r2SCAN+D4+SOC predicts that Sr4AsP11 (#1) (remark: doubtful) has an electron effective mass of 0.66 electron masses. r²SCAN predicts that KLiPuS3 (#63) has an electron effective mass of 6.30 electron masses. r²SCAN gives ZnRhF5 (#15) an electron effective mass of 1.40 electron masses. r2SCAN+U predicts that AcFeHfO5 (#15) has an electron effective mass of 29.00 electron masses. GGA-PBEsol gives YInSTe (#160) an electron effective mass of 0.65 electron masses.